Computed values

Ni₃TiS₄ (P4̄3m, cubic) by r2SCAN + SOC -> orbital magnetic moment of nickel with spins along [1 1̄ 0] 0.069 μ_B, orbital magnetic moment of titanium with spins along [1 1̄ 0] -0.003 μ_B, Ni orbital moment for magnetization along the c axis 0.068 μ_B, Ti orbital moment for magnetization along the c axis 0.000 μ_B